Calculations on Ca2ScRuO6 (P2_1/c, monoclinic) with r²SCAN yield a frequency of the lowest-lying optical mode of 116 cm^-1.